Simulation summary

HSE06+SOC run on KSb4F13 [I4/m], electrons in the conduction band finished: peak thermoelectric power factor per relaxation time at room temperature = 10 ×10¹⁰ W/(m K² s), peak thermoelectric power factor per relaxation time at 600 K = 18 ×10¹⁰ W/(m K² s), peak thermoelectric power factor per relaxation time at 900 K = 22 ×10¹⁰ W/(m K² s)
r²SCAN+SOC run on SrTiO3 [Imma], electrons finished: peak thermoelectric power factor per relaxation time at room temperature = 27 ×10¹⁰ W/(m K² s), peak thermoelectric power factor per relaxation time at 600 K = 69 ×10¹⁰ W/(m K² s), peak thermoelectric power factor per relaxation time at 900 K = 110 ×10¹⁰ W/(m K² s)
HSE06+SOC run on HfSnO4 [I41md], free holes finished: peak thermoelectric power factor per relaxation time at room temperature = 5.3 ×10¹⁰ W/(m K² s), peak thermoelectric power factor per relaxation time at 600 K = 14 ×10¹⁰ W/(m K² s), peak thermoelectric power factor per relaxation time at 900 K = 24 ×10¹⁰ W/(m K² s)
r²SCAN+SOC run on CsK(ClO4)2 [R-3m], free holes (remark: The holes are so heavy that they may hop rather than move in bands, which the calculation assumes) finished: peak thermoelectric power factor per relaxation time at room temperature = 9.4 ×10¹⁰ W/(m K² s), peak thermoelectric power factor per relaxation time at 600 K = 8.7 ×10¹⁰ W/(m K² s), peak thermoelectric power factor per relaxation time at 900 K = 7.2 ×10¹⁰ W/(m K² s)
r²SCAN+SOC run on HgCd2Se2S [Cmc21], holes (remark: The undoped crystal's own electrons and holes change the coefficient by 10 μV/K or more up to 10¹⁸ per cm³ at 600 K and up to 10¹⁹ at 900 K, and the second set's often at heavier doping and lower temperature too. Those values, of which some even have their sign reversed, hang on the gap, and on giving electrons and holes the same relaxation time. r2SCAN usually makes a gap too narrow. HSE06 gives these bands a gap of 1.11 eV) finished: peak thermoelectric power factor per relaxation time at room temperature = 7.5 ×10¹⁰ W/(m K² s), peak thermoelectric power factor per relaxation time at 600 K = 25 ×10¹⁰ W/(m K² s), peak thermoelectric power factor per relaxation time at 900 K = 44 ×10¹⁰ W/(m K² s)
HSE06+SOC run on ZrPN3 [C2/c], free holes finished: peak thermoelectric power factor per relaxation time at room temperature = 7.1 ×10¹⁰ W/(m K² s), peak thermoelectric power factor per relaxation time at 600 K = 17 ×10¹⁰ W/(m K² s), peak thermoelectric power factor per relaxation time at 900 K = 26 ×10¹⁰ W/(m K² s)
HSE06+SOC run on langasite-type Ca3Al3NbSi2O14, free holes (remark: The holes are so heavy that they may hop rather than move in bands, which the calculation assumes) finished: peak thermoelectric power factor per relaxation time at room temperature = 15 ×10¹⁰ W/(m K² s), peak thermoelectric power factor per relaxation time at 600 K = 18 ×10¹⁰ W/(m K² s), peak thermoelectric power factor per relaxation time at 900 K = 18 ×10¹⁰ W/(m K² s)
r²SCAN+SOC run on Bi(CO3)F [P-62m], electrons in the conduction band finished: peak thermoelectric power factor per relaxation time at room temperature = 5.8 ×10¹⁰ W/(m K² s), peak thermoelectric power factor per relaxation time at 600 K = 16 ×10¹⁰ W/(m K² s), peak thermoelectric power factor per relaxation time at 900 K = 24 ×10¹⁰ W/(m K² s)
r²SCAN+SOC run on K3ZnH5 [I4/mcm], free holes finished: peak thermoelectric power factor per relaxation time at room temperature = 6.3 ×10¹⁰ W/(m K² s), peak thermoelectric power factor per relaxation time at 600 K = 11 ×10¹⁰ W/(m K² s), peak thermoelectric power factor per relaxation time at 900 K = 12 ×10¹⁰ W/(m K² s)
r²SCAN+SOC run on CdZnO2 [Pna21], electrons (remark: The undoped crystal's own electrons and holes change the coefficient by 10 μV/K or more up to 10¹⁸ per cm³ at 600 K and up to 10¹⁸ at 900 K, and the second set's often at heavier doping and lower temperature too. Those values hang on the gap, and on giving electrons and holes the same relaxation time. r2SCAN usually makes a gap too narrow. HSE06 gives these bands a gap of 1.59 eV) finished: peak thermoelectric power factor per relaxation time at room temperature = 1.3 ×10¹⁰ W/(m K² s), peak thermoelectric power factor per relaxation time at 600 K = 3.6 ×10¹⁰ W/(m K² s), peak thermoelectric power factor per relaxation time at 900 K = 6.8 ×10¹⁰ W/(m K² s)
r²SCAN+SOC run on half-Heusler TiRhSb, electrons in the conduction band (remark: The undoped crystal's own electrons and holes change the coefficient by 10 μV/K or more up to 10¹⁹ per cm³ at 900 K, and the second set's often at heavier doping and lower temperature too. Those values hang on the gap, and on giving electrons and holes the same relaxation time) finished: peak thermoelectric power factor per relaxation time at room temperature = 11 ×10¹⁰ W/(m K² s), peak thermoelectric power factor per relaxation time at 600 K = 40 ×10¹⁰ W/(m K² s), peak thermoelectric power factor per relaxation time at 900 K = 70 ×10¹⁰ W/(m K² s)
HSE06+SOC run on NaHg2O2I [P6222], electrons in the conduction band finished: peak thermoelectric power factor per relaxation time at room temperature = 3.0 ×10¹⁰ W/(m K² s), peak thermoelectric power factor per relaxation time at 600 K = 8.5 ×10¹⁰ W/(m K² s), peak thermoelectric power factor per relaxation time at 900 K = 15 ×10¹⁰ W/(m K² s)
r²SCAN+SOC run on rock-salt zinc selenide, free holes (remark: The undoped crystal's own electrons and holes change the coefficient by 10 μV/K or more up to 10²¹ per cm³ at 300 K, up to 10²¹ at 600 K and up to 10²¹ at 900 K, and the second set's often at heavier doping and lower temperature too. Those values hang on the overlap, and on giving electrons and holes the same relaxation time. r2SCAN can close a real gap. HSE06 gives these bands no gap) finished: peak thermoelectric power factor per relaxation time at room temperature = 40 ×10¹⁰ W/(m K² s), peak thermoelectric power factor per relaxation time at 600 K = 77 ×10¹⁰ W/(m K² s), peak thermoelectric power factor per relaxation time at 900 K = 90 ×10¹⁰ W/(m K² s)
r²SCAN+SOC run on NbSeBr3 [P2/c], free holes (remark: The undoped crystal's own electrons and holes change the coefficient by 10 μV/K or more up to 10¹⁹ per cm³ at 900 K, and the second set's often at heavier doping and lower temperature too. Those values hang on the gap, and on giving electrons and holes the same relaxation time. r2SCAN usually makes a gap too narrow. HSE06 gives these bands a gap of 1.68 eV) finished: peak thermoelectric power factor per relaxation time at room temperature = 4.8 ×10¹⁰ W/(m K² s), peak thermoelectric power factor per relaxation time at 600 K = 6.9 ×10¹⁰ W/(m K² s), peak thermoelectric power factor per relaxation time at 900 K = 6.3 ×10¹⁰ W/(m K² s)
HSE06+SOC run on Y2Si3O3N4 [P-421m], electrons in the conduction band finished: peak thermoelectric power factor per relaxation time at room temperature = 3.2 ×10¹⁰ W/(m K² s), peak thermoelectric power factor per relaxation time at 600 K = 8.6 ×10¹⁰ W/(m K² s), peak thermoelectric power factor per relaxation time at 900 K = 15 ×10¹⁰ W/(m K² s)
HSE06+SOC run on molybdenum dinitride [P-6m2], electrons in the conduction band finished: max. power factor/τ (Seebeck magnitude ≥ 100 μV/K, T = 300 K) = 7.8 ×10¹⁰ W/(m K² s), max. power factor/τ (Seebeck magnitude ≥ 100 μV/K, T = 600 K) = 33 ×10¹⁰ W/(m K² s)
r²SCAN+SOC run on Ca2BN2F [Pnma], free holes finished: peak thermoelectric power factor per relaxation time at room temperature = 4.8 ×10¹⁰ W/(m K² s), peak thermoelectric power factor per relaxation time at 600 K = 11 ×10¹⁰ W/(m K² s), peak thermoelectric power factor per relaxation time at 900 K = 16 ×10¹⁰ W/(m K² s)
HSE06+SOC run on Mg4SnGe [R-3m], electrons finished: max. power factor/τ (Seebeck magnitude ≥ 100 μV/K, T = 300 K) = 11 ×10¹⁰ W/(m K² s), max. power factor/τ (Seebeck magnitude ≥ 100 μV/K, T = 600 K) = 62 ×10¹⁰ W/(m K² s)
HSE06+SOC run on Tl2ZrS3 [P21/m], free holes finished: peak thermoelectric power factor per relaxation time at room temperature = 4.2 ×10¹⁰ W/(m K² s), peak thermoelectric power factor per relaxation time at 600 K = 10 ×10¹⁰ W/(m K² s), peak thermoelectric power factor per relaxation time at 900 K = 17 ×10¹⁰ W/(m K² s)
r²SCAN+SOC run on Al2TeO6 [P42/mnm], electrons finished: peak thermoelectric power factor per relaxation time at room temperature = 2.7 ×10¹⁰ W/(m K² s), peak thermoelectric power factor per relaxation time at 600 K = 7.2 ×10¹⁰ W/(m K² s), peak thermoelectric power factor per relaxation time at 900 K = 12 ×10¹⁰ W/(m K² s)
r²SCAN+SOC run on Sr3Ga2O6 [I4/mmm], electrons in the conduction band finished: peak thermoelectric power factor per relaxation time at room temperature = 3.0 ×10¹⁰ W/(m K² s), peak thermoelectric power factor per relaxation time at 600 K = 8.4 ×10¹⁰ W/(m K² s), peak thermoelectric power factor per relaxation time at 900 K = 14 ×10¹⁰ W/(m K² s)
r²SCAN+SOC run on SnTeSe4 [P2/m], electrons (remark: The undoped crystal's own electrons and holes change the coefficient by 10 μV/K or more up to 10¹⁹ per cm³ at 300 K, up to 10²⁰ at 600 K and up to 10²⁰ at 900 K, and the second set's often at heavier doping and lower temperature too. Those values, of which some even have their sign reversed, hang on the overlap, and on giving electrons and holes the same relaxation time. r2SCAN can close a real gap. HSE06 gives these bands a gap of 0.22 eV) finished: peak thermoelectric power factor per relaxation time at room temperature = 2.6 ×10¹⁰ W/(m K² s), peak thermoelectric power factor per relaxation time at 600 K = 9.8 ×10¹⁰ W/(m K² s), peak thermoelectric power factor per relaxation time at 900 K = 20 ×10¹⁰ W/(m K² s)
r²SCAN+SOC run on Ag2HfF6 [P-62m], free holes (remark: The holes are so heavy that they may hop rather than move in bands, which the calculation assumes) finished: peak thermoelectric power factor per relaxation time at room temperature = 8.4 ×10¹⁰ W/(m K² s), peak thermoelectric power factor per relaxation time at 600 K = 10 ×10¹⁰ W/(m K² s), peak thermoelectric power factor per relaxation time at 900 K = 9.9 ×10¹⁰ W/(m K² s)
HSE06+SOC run on barium aluminate [Ama2], electrons in the conduction band finished: peak thermoelectric power factor per relaxation time at room temperature = 2.8 ×10¹⁰ W/(m K² s), peak thermoelectric power factor per relaxation time at 600 K = 7.7 ×10¹⁰ W/(m K² s), peak thermoelectric power factor per relaxation time at 900 K = 14 ×10¹⁰ W/(m K² s)